Computed values

ordered AlAs0.5P0.5 (space group P-4m2, #115), free carriers (electrons)
functional: HSE06 + SOC
absolute Seebeck coefficient S(T = 300 K) at doping level N = 1e+18 cm⁻³: -342 uV/K
absolute Seebeck coefficient S(T = 300 K) at doping level N = 1e+19 cm⁻³: -159 uV/K
absolute Seebeck coefficient S(T = 300 K) at doping level N = 1e+20 cm⁻³: -58 uV/K

Sr2OI2 (space group Ibam, #72), free carriers (electrons)
functional: r2SCAN + SOC
absolute Seebeck coefficient S(T = 300 K) at doping level N = 1e+18 cm⁻³: -410 uV/K
absolute Seebeck coefficient S(T = 300 K) at doping level N = 1e+19 cm⁻³: -219 uV/K
absolute Seebeck coefficient S(T = 300 K) at doping level N = 1e+20 cm⁻³: -71 uV/K

MgAlO(PO4) (space group P2_1/c, #14), p-type transport
functional: r2SCAN + SOC
remark: The holes are so heavy that they may hop rather than move in bands, which the calculation assumes
absolute Seebeck coefficient S(T = 300 K) at doping level N = 1e+18 cm⁻³: 723 uV/K
absolute Seebeck coefficient S(T = 300 K) at doping level N = 1e+19 cm⁻³: 525 uV/K
absolute Seebeck coefficient S(T = 300 K) at doping level N = 1e+20 cm⁻³: 329 uV/K
absolute Seebeck coefficient S(T = 300 K) at doping level N = 1e+21 cm⁻³: 150 uV/K

Sr2V2O7 (space group C2/m), electrons
functional: HSE06 + SOC
absolute Seebeck coefficient S(T = 300 K) at doping level N = 1e+18 cm⁻³: -701 uV/K
absolute Seebeck coefficient S(T = 300 K) at doping level N = 1e+19 cm⁻³: -503 uV/K
absolute Seebeck coefficient S(T = 300 K) at doping level N = 1e+20 cm⁻³: -307 uV/K
absolute Seebeck coefficient S(T = 300 K) at doping level N = 1e+21 cm⁻³: -134 uV/K

Nb2Ru3Si2 (space group R3m), electrons
functional: r2SCAN + SOC
remark: The undoped crystal's own electrons and holes change the coefficient by 10 μV/K or more up to 10¹⁸ per cm³ at 300 K, up to 10¹⁹ at 600 K and up to 10²⁰ at 900 K, and the second set's often at heavier doping and lower temperature too. Those values hang on the gap, and on giving electrons and holes the same relaxation time. HSE06 gives these bands a gap of 0.65 eV
absolute Seebeck coefficient S(T = 300 K) at doping level N = 1e+18 cm⁻³: -389 uV/K
absolute Seebeck coefficient S(T = 300 K) at doping level N = 1e+19 cm⁻³: -244 uV/K
absolute Seebeck coefficient S(T = 300 K) at doping level N = 1e+20 cm⁻³: -87 uV/K
absolute Seebeck coefficient S(T = 300 K) at doping level N = 1e+21 cm⁻³: -22 uV/K

Cs2TeOF4 (space group Cmcm, #63), p-type transport
functional: r2SCAN + SOC
remark: The holes are so heavy that they may hop rather than move in bands, which the calculation assumes
absolute Seebeck coefficient S(T = 300 K) at doping level N = 1e+18 cm⁻³: 844 uV/K
absolute Seebeck coefficient S(T = 300 K) at doping level N = 1e+19 cm⁻³: 646 uV/K
absolute Seebeck coefficient S(T = 300 K) at doping level N = 1e+20 cm⁻³: 448 uV/K
absolute Seebeck coefficient S(T = 300 K) at doping level N = 1e+21 cm⁻³: 252 uV/K

ReNCl4 (space group I4, #79), p-type transport
functional: HSE06 + SOC
absolute Seebeck coefficient S(T = 300 K) at doping level N = 1e+18 cm⁻³: 707 uV/K
absolute Seebeck coefficient S(T = 300 K) at doping level N = 1e+19 cm⁻³: 510 uV/K
absolute Seebeck coefficient S(T = 300 K) at doping level N = 1e+20 cm⁻³: 318 uV/K
absolute Seebeck coefficient S(T = 300 K) at doping level N = 1e+21 cm⁻³: 162 uV/K

Ba2TeF2 (space group I4/mmm), holes
functional: HSE06 + SOC
absolute Seebeck coefficient S(T = 300 K) at doping level N = 1e+18 cm⁻³: 539 uV/K
absolute Seebeck coefficient S(T = 300 K) at doping level N = 1e+19 cm⁻³: 342 uV/K
absolute Seebeck coefficient S(T = 300 K) at doping level N = 1e+20 cm⁻³: 151 uV/K
absolute Seebeck coefficient S(T = 300 K) at doping level N = 1e+21 cm⁻³: 101 uV/K

pseudobrookite Sc2TiO5, free carriers (electrons)
functional: HSE06 + SOC
absolute Seebeck coefficient S(T = 300 K) at doping level N = 1e+18 cm⁻³: -778 uV/K
absolute Seebeck coefficient S(T = 300 K) at doping level N = 1e+19 cm⁻³: -580 uV/K
absolute Seebeck coefficient S(T = 300 K) at doping level N = 1e+20 cm⁻³: -382 uV/K
absolute Seebeck coefficient S(T = 300 K) at doping level N = 1e+21 cm⁻³: -194 uV/K

MgHfNi2Bi2 (space group I-42d), holes
functional: HSE06 + SOC
absolute Seebeck coefficient S(T = 300 K) at doping level N = 1e+18 cm⁻³: 330 uV/K
absolute Seebeck coefficient S(T = 300 K) at doping level N = 1e+19 cm⁻³: 159 uV/K
absolute Seebeck coefficient S(T = 300 K) at doping level N = 1e+20 cm⁻³: 55 uV/K

CdPtF6 (space group R-3, #148), free carriers (electrons)
functional: r2SCAN + SOC
absolute Seebeck coefficient S(T = 300 K) at doping level N = 1e+18 cm⁻³: -714 uV/K
absolute Seebeck coefficient S(T = 300 K) at doping level N = 1e+19 cm⁻³: -516 uV/K
absolute Seebeck coefficient S(T = 300 K) at doping level N = 1e+20 cm⁻³: -320 uV/K
absolute Seebeck coefficient S(T = 300 K) at doping level N = 1e+21 cm⁻³: -136 uV/K

SbO(AsO4) (space group C2/c, #15), free carriers (electrons)
functional: r2SCAN + SOC
absolute Seebeck coefficient S(T = 300 K) at doping level N = 1e+18 cm⁻³: -388 uV/K
absolute Seebeck coefficient S(T = 300 K) at doping level N = 1e+19 cm⁻³: -198 uV/K
absolute Seebeck coefficient S(T = 300 K) at doping level N = 1e+20 cm⁻³: -62 uV/K